Simulation summary

| Formula | Symmetry | Functional | Remark | Net magnetic moment [μB/formula unit] |
|---|---|---|---|---|
| monoclinic La<sub>2</sub>Ag<sub>2</sub>O<sub>2</sub>Br<sub>5</sub> | No. 12 | r2SCAN meta-GGA | - | 0.00 |
| monoclinic BaSr<sub>2</sub>NiO<sub>4</sub> | No. 15 | r2SCAN meta-GGA | another spin order may be lower | 2.0 |